diamond-cubic germanium (Fd-3m, cubic), substitutional Ti atom (Ti_Ge) by r2SCAN, against HSE06's band edges => acceptor energy level E_A measured from the top of the valence band 0.69 eV, ionization energy of the deepest defect level, measured from the nearer band edge 0.08 eV
ordered Sr0.5Ca0.5CdF4 (I-4m2, tetragonal) by r²SCAN => splitting of the top two valence bands 0.00 eV
AsIn4NPSb (Cm, monoclinic), -0.75% [010] uniaxial strain by optB88-vdW => volume per atom 26.5 Å^3/atom
Ni6Sc5Zr (Cmmm, orthorhombic) by r²SCAN => volume-normalized absorption cross section of a small nanosphere in water (400–700 nm) 19 μm²/μm³, volume-normalized absorption cross section of a small nanosphere in water (700–1350 nm) 9.7 μm²/μm³
AlGaN2 (R3m), 1 + 1 superlattice by r²SCAN => calculated band gap E_g 3.20 eV
strontium zirconium selenide (SrZrSe3) (Pnma, orthorhombic), (101)-oriented surface, top layer Se, then Sr, from the bulk band edges by HSE06 => surface EA 4.76 eV
Ga3Mo2S7 (P-6, hexagonal), temperature: 300 by r2SCAN+rVV10 => κ_L,c(300 K) from DFT (r2SCAN) + phonon BTE 1.38 W/m·K
Bi3Ga5O12 (Ia-3d, cubic), vanadium incorporated on the Ga sublattice, 24d site (0.38, 0, 0.25), growth conditions most favorable to the defect by r2SCAN with HSE06 band edges (remark: further charges may be stable) => formation energy at the VBM for charge state +2 -3.27 eV, formation energy at the VBM for charge state 0 1.88 eV
Al3Cu4Ti (P4/mmm, tetragonal) by PET-OMat-S (machine-learned potential) => arithmetic mean of the Voigt and Reuss shear moduli 53.18 GPa, modulus of elasticity (Hill average) 139.7 GPa, elastic tensor component C11 223.9 GPa, elastic tensor component C12 41.30 GPa, elastic tensor component C13 112.7 GPa, elastic tensor component C33 144.9 GPa
AuIn4Ir2 (R-3m, rhombohedral) by r²SCAN => modulus of rigidity (G) 22.9 GPa, elastic modulus 63.9 GPa, Poisson's ratio (μ) 0.39, density 11.5 g cm⁻³, inverse volume compressibility 96.9 GPa, universal anisotropy 0.44
gallium(III) nitride (GaN) (P4_2/mnm, tetragonal) by r²SCAN => u_rms,∥c(Ga, 298 K) 0.058 Å, Ga RMS displacement ⊥ c at 298 K 0.062 Å, u_rms,∥c(N, 298 K) 0.062 Å, N RMS displacement ⊥ c at 298 K 0.066 Å
K2TeI6 (I4/m), on the lattice of K2TeAt6 by HSE06 => electron effective mass 0.62 mₑ
AlHfIrMg (F-43m, cubic) by SCAN => volume per atom 15.9 Å^3/atom
AgBa2Bi2C12 (Pmma, orthorhombic) by r2SCAN+rVV10 => density 5.07 g cm⁻³, ΔE vs. competing phases 105 meV/atom, E_coh per atom 6.35 eV/atom, DOS at E_F 0.20 per eV per atom
Ca3In12Y (P4/mmm, tetragonal) by r²SCAN => real part of the dielectric function at 633 nm -27, optical dielectric constant (imaginary part, 633 nm) 18
In (101) on a Ta2B (101) substrate, coincidence cell 2 by r2SCAN+rVV10 => interface separation energy 2.85 J m⁻², shortest interatomic distance across the interface 2.46 Å, contact potential difference Φ(In) − Φ(Ta2B) 0.318 eV